Simulation summary

InScTl$_2$O$_6$ [R3, no. 146] was studied in r2SCAN, where its Sc-site V$_{zz}$ equals 0.85 ×10²¹ V/m², its EFG asymmetry (Sc) equals 0.00, its magnitude of C$_Q$(Sc) equals 4.50 MHz, its maximum scandium nuclear quadrupole resonance (NQR) frequency equals 0.964 MHz, its In-site V$_{zz}$ equals 2.03 ×10²¹ V/m² and its EFG asymmetry (In) equals 0.00.